tetragonal SnAlSc6 (P4/mmm, tetragonal) was studied in DFT (r2SCAN), where its enthalpy of formation equals -0.4 eV per atom. Within DFT (r2SCAN), orthorhombic PrV2O9I (Pbcm, orthorhombic) is found to have an enthalpy of formation of -2.2 eV per atom. trigonal Bi2Pb2Te4Se (P-3m1, trigonal) was studied in HSE06+D3, where its enthalpy of formation equals -0.4 eV per atom. Within r2SCAN+SOC, monoclinic Pt2SnS2Se4 (Cm, monoclinic) (remark: doubtful: it includes the strain energy of another functional's geometry) is found to have an enthalpy of formation of -0.5 eV per atom.